DFT results

With r2SCAN meta-GGA, we obtain for MgMoO4 (magnesium molybdenum oxide) (space group F-43m) a net magnetic moment per formula unit of 0.00 μB.

Calculations on the Ce-Mn-Al compound CeMn4Al8 (space group I4/mmm) with r2SCAN meta-GGA yield a net magnetic moment per formula unit of 0.00 μB.

With r2SCAN+rVV10, we obtain for Cs3Rh4Zn2As6 (cesium rhodium zinc arsenide) (space group I4/mmm) a net magnetic moment per formula unit of 0.00 μB.

With r2SCAN+rVV10, we obtain for Ga2Te (gallium telluride) (space group I4_1/amd) a net magnetic moment per formula unit of 0.00 μB.

Calculations on HfVGa4 (space group Pmmm) with DFT (PBE) (remark: another spin order may be lower) yield a net magnetic moment per formula unit of 0.91 μB.

Calculations on Hg2InNbF6 (space group R3) with r2SCAN meta-GGA yield a net magnetic moment per formula unit of 0.00 μB.

With AM05, we obtain for MgCu2WO6 (magnesium copper tungsten oxide) (space group R3) a net magnetic moment per formula unit of 0.00 μB.

Calculations on MgGe4Te5 (space group I4) with r2SCAN+rVV10 yield a net magnetic moment per formula unit of 0.00 μB.

Calculations on HfV (space group Pm-3m) with DFT (PBE) (remark: not the ground state) yield a net magnetic moment per formula unit of 2.35 μB.

Calculations on MoCl4 (molybdenum chloride) (space group P-31m) with r2SCAN+U+rVV10 yield a net magnetic moment per formula unit of 0.00 μB.

Calculations on Fe(SO4)2 (space group C2/m) with r2SCAN+U+rVV10 yield a net magnetic moment per formula unit of 0.00 μB.

Calculations on Li2Zr2TaN5 (space group C2/m) with r2SCAN meta-GGA yield a net magnetic moment per formula unit of 0.00 μB.